Computed values

Task: estimate the r2SCAN+U result for ordered PuBr<sub>0.5</sub>Cl<sub>2.5</sub> in Pm, monoclinic.
Answer: V/N 26.3 Å3/atom